ordered Sr₀.₅Ca₀.₅O₂ [C2/m] by r2SCAN meta-GGA -> elastic constant (C44) 47.1 GPa, elastic constant (C55) 30.6 GPa, elastic constant (C66) 46.5 GPa, elastic constant (C15) 1.0 GPa, elastic constant (C25) 10.4 GPa, elastic constant (C35) 0.3 GPa